First-principles data

Compound; Symmetry; Functional; Result
Cs7LiPb8; C2/c; r²SCAN+rVV10; unit cell volume (64 atoms) 2872 Å³
Zr3N2; R-3m; SevenNet-l3i5 (machine-learned potential); "unit cell volume (hexagonal axes) 220.0 Å³; number of formula units Z 3"